Simulation summary

According to r2SCAN+U, Cu1 Ga1 O4 Rh1 (Imma) has a Neel temperature of 48 K, a mean field temperature of 66 K, a Curie Weiss temperature of -3.5 K, a magnon bandwidth of 47 meV, a fastest magnon speed of 15 km/s and a slowest magnon speed of 7.7 km/s.
At the PET-MAD-S 1.6 (machine-learned potential) level, O1 Se1 Si1 (P31) shows an elastic constant C44 of 36.48 GPa, a Poisson's ratio (Hill average) of 0.244, a longitudinal speed of sound in a polycrystal of 4.886 km/s, a transverse speed of sound in a polycrystal of 2.843 km/s and an elastic Debye temperature of 349.1 K.
According to r2SCAN+rVV10, a-La2O3-HfO2-Al2O3 (27.6 mol% La2O3 and 21.6 mol% Al2O3, balance HfO2) (remark: a learned potential made the glass; this method failed its lab check; its conductivities tend to be low) has a Allen-Feldman thermal conductivity (600 K) of 0.866 W/(m K).
According to DFT (r2SCAN), Ca3Au2In4 (C2/m) has a width of hyperbolic range of 0.00 eV and a mean interband ε2 from 800 to 2500 nm of 28.
At the PET-OMat-S (machine-learned potential) level, the point defect Ge_Bi in CuAu-type LiBi (substituted fraction x = 1/16) shows a substitution energy of 0.40 eV.
According to hybrid DFT (HSE06), La1 N1 O1 Sr1 (R3m) has a calculated least direct gap of 2.68 eV and a calculated band gap with spin-orbit coupling of 2.61 eV.
According to DFT-PBEsol, Ir1 Ni2 Ru1 Si8 (P4/mmm) has a lowest optical phonon at the zone centre (negative if imaginary) of 108.9 cm⁻¹, a resistivity from phonons at 300 K (in the basal plane) of 22.20 μΩ cm, a resistivity from phonons at 300 K (along c) of 30.50 μΩ cm, an electron-phonon coupling constant λ of 0.579 and an electrons' mean free path at 300 K of 6.938 nm.
At the hybrid DFT (HSE06) level, the Si 2p3/2 core level of Ba3 O5 Si1 (I4/mcm) shows a binding energy from the valence band top of 98.80 eV.
At the DFT-PBEsol level, a neutral I interstitial in AgTlI2 (I4/mcm) (32-atom cell) shows a net spin moment of the cell of 1 μB and a largest spin moment on one atom of 0.261 μB.
At the r2SCAN0, of the electrons alone, at long wavelengths level, Cs3 O5 Re1 (P212121) shows a refractive index of 1.608 and a birefringence of 0.048.
At the DFT (r2SCAN) level, HfSiGe2O8 (C2/m) shows a formation energy of -2.56 eV/atom.
According to DFT (r2SCAN), Al2 F9 In1 (P-3c1) has an electronic permittivity by r2SCAN of 2.05.
Experiment gives Co1 S2 (Pa-3) a band gap of 0 eV (a metal, no gap). At the hybrid DFT (HSE06) level, Co1 S2 (Pa-3) shows a calculated band gap of 0.00 eV.
According to OFR2, Ca1 Ga2 N1 P3 Si1 (Cm) has a hole mass (harmonic mean over directions) of 0.601 m_e.
At the DFT (r2SCAN) level, La5 Mg3 (Cmmm) shows a magnetisation of 0.066 T and a spin polarisation at Fermi level of 7 %.
According to hybrid DFT (HSE06), interstitial Sb in Ga3AlSb4 (P-43m) has a transition level above valence band (+1/0) of 0.59 eV, a transition level below conduction band (+1/0) of 0.47 eV, a transition level above valence band (0/-1) of 0.73 eV and a transition level below conduction band (0/-1) of 0.34 eV.